{"formula": "orthorhombic Sc-Cu-Zn compound Sc3CuZn2", "sg": "Cmmm", "xc": "r2SCAN meta-GGA", "unit cell volume [Å³]": 215.6, "number of atoms in the cell": 12}
{"formula": "hexagonal lithium caesium sulphate (CsLiSO4)", "sg": "P6_3", "xc": "r2SCAN meta-GGA", "unit-cell volume (Z = 2) [Å³]": 229.3}
{"formula": "Co2Ni3Pd3", "sg": "P2/m", "xc": "DFT (PBEsol)", "cell volume [Å³]": 96.76, "number of formula units Z": 1}
{"formula": "CaV2O6·4H2O", "sg": "P-1", "xc": "r2SCAN meta-GGA", "conventional cell volume [Å³]": 417.1, "number of formula units Z": 2, "volume per atom [Å³]": 9.930}
{"formula": "monoclinic K2LiBP2", "sg": "C2/m", "xc": "MACE-MPA-0 (machine-learned potential)", "unit-cell volume [Å³]": 581.1, "number of formula units Z": 4}
{"formula": "rhombohedral Al5CuSe6S2", "sg": "R3m", "xc": "PET-MAD-S 1.6 (machine-learned potential)", "cell volume (hexagonal axes, Z = 3) [Å³]": 843.8}
{"formula": "trigonal Mo-Co-Ni compound Mo4Co3Ni3", "sg": "P3m1", "xc": "MACE-MPA-0 (machine-learned potential)", "conventional cell volume (10 atoms) [Å³]": 130.0}
{"formula": "trigonal La-Y compound La7Y2", "sg": "P-31m", "xc": "r2SCAN meta-GGA", "volume of the unit cell [Å³]": 337.5, "number of atoms in the cell": 9}
{"formula": "trigonal Ti6CN5", "sg": "P-31m", "xc": "PET-MAD-S 1.6 (machine-learned potential)", "cell volume V (Z = 1) [Å³]": 115.0}
{"formula": "Rb2HfCl6", "sg": "R-3", "xc": "DFT (PBEsol)", "volume of the conventional unit cell (hexagonal axes) [Å³]": 772.2, "number of formula units Z": 3, "volume per atom [Å³]": 28.60}
{"formula": "tetragonal Tm5OsTe4 (thulium osmium telluride)", "sg": "I4/mmm", "xc": "r2SCAN+rVV10", "unit cell volume [Å³]": 537.0, "number of atoms in the cell": 20}
{"formula": "orthorhombic molybdenum (Mo)", "sg": "Fddd", "xc": "SevenNet-l3i5 (machine-learned potential)", "volume of the unit cell (8 atoms) [Å³]": 127.7, "volume per atom [Å³]": 15.96}